Q: What does DFT-LDA give for fluorite-type strontium dichloride [Fm-3m] (+1% (001) biaxial strain) (remark: without LO-TO splitting)?
A: The highest phonon wavenumber at q = 0 (without LO–TO splitting) is 196 cm^-1.

Q: What does PET-OMAD-S+D3(BJ) (machine-learned potential) give for AlBNAs [R3m] (remark: without LO-TO splitting)?
A: The highest phonon wavenumber at q = 0 (without LO–TO splitting) is 870 cm^-1.

Task: estimate the r2SCAN meta-GGA result for AlRhV2O8 [Cm] (remark: without LO-TO splitting).
Answer: highest phonon wavenumber at q = 0 (without LO–TO splitting) 974 cm^-1

Task: estimate the r²SCAN+rVV10 result for antimony telluride iodide [P3m1] (remark: without LO-TO splitting).
Answer: highest phonon wavenumber at q = 0 (without LO–TO splitting) 181 cm^-1

Q: What does r2SCAN meta-GGA give for BaHAsO3 [P21/m] (remark: without LO-TO splitting)?
A: The highest phonon wavenumber at q = 0 (without LO–TO splitting) is 3662 cm^-1.

Task: estimate the PET-OMAD-S+D3(BJ) (machine-learned potential) result for BAl2As2Sb [I-4m2] (remark: without LO-TO splitting).
Answer: highest phonon wavenumber at q = 0 (without LO–TO splitting) 566 cm^-1

Task: estimate the PET-OMat-S (machine-learned potential) result for RhPtCuAl3 [P4mm] (remark: without LO-TO splitting).
Answer: highest phonon wavenumber at q = 0 (without LO–TO splitting) 334 cm^-1

Task: estimate the r²SCAN+rVV10 result for MgTiRhGa [F-43m] (remark: without LO-TO splitting).
Answer: highest phonon wavenumber at q = 0 (without LO–TO splitting) 345 cm^-1